Computed values

When Sc₄Co₂IrCu (R3̄m, no. 166) is calculated with r2SCAN meta-GGA, the modulus of the Co atomic spin moment with SO coupling is 1.45 μB.
We ran r²SCAN+rVV10 on VTe₄ (P4/mcc, no. 124) and found that its modulus of the V atomic spin moment with SO coupling is 1.82 μB.
We ran r2SCAN meta-GGA on CmAg₅ (F4̄3m, no. 216) and found that its size of the spin moment μS per curium atom with spin-orbit interaction included is 6.92 μB and its net μ_spin (SOC) is 7.72 μB per formula unit.
We ran r2SCAN meta-GGA on TaFeGe (P4/nmm, no. 129) and found that its modulus of the Fe atomic spin moment with SO coupling is 2.73 μB.
We ran r2SCAN meta-GGA on TiTa₃Nb₂ (Cmmm, no. 65) and found that its modulus of the Ti atomic spin moment with SO coupling is 0.63 μB.
We ran r²SCAN+rVV10 on Rb₂AgU₂S₆ (C2/m, no. 12) and found that its modulus of the U atomic spin moment with SO coupling is 1.42 μB and its net μ_spin (SOC) is 2.79 μB per formula unit.
We ran r2SCAN meta-GGA on AgIrO₃ (P1̄, no. 2) and found that its modulus of the Ir atomic spin moment with SO coupling is 0.32 μB.
When Bi₃RuO₇ (C222₁, no. 20) is calculated with r2SCAN meta-GGA, the modulus of the Ru atomic spin moment with SO coupling is 1.29 μB.
When Ba₂Pt₃IrO₁₂ (C2/m, no. 12) is calculated with r2SCAN meta-GGA, the modulus of the Ir atomic spin moment with SO coupling is 0.28 μB.
We ran r²SCAN+rVV10 on Rb2PaI5Cl (I4mm) and found that its modulus of the Pa atomic spin moment with SO coupling is 0.87 μB.
We ran r²SCAN+U on KNpO2(CO3) (P63/mmc) and found that its modulus of the Np atomic spin moment with SO coupling is 1.49 μB.
We ran r²SCAN+rVV10 on CuHgUI₆ (C2, no. 5) and found that its modulus of the U atomic spin moment with SO coupling is 2.34 μB.
When Cs₂CaFeI₆ (C2/m, no. 12) is calculated with r²SCAN+U+rVV10, the modulus of the Fe atomic spin moment with SO coupling is 3.66 μB.
We ran r²SCAN+rVV10 on FrCuNpSe₃ (Cmcm, no. 63) and found that its modulus of the Np atomic spin moment with SO coupling is 2.91 μB.
We ran r2SCAN meta-GGA on Ir₂CoSi (Cmcm, no. 63) and found that its modulus of the Ir atomic spin moment with SO coupling is 0.22 μB, its modulus of the Co atomic spin moment with SO coupling is 1.97 μB and its net μ_spin (SOC) is 2.29 μB per formula unit.
When CsPbPuCl₆ (C2, no. 5) is calculated with r²SCAN+U, the modulus of the Pu atomic spin moment with SO coupling is 4.56 μB and the net μ_spin (SOC) is 4.85 μB per formula unit.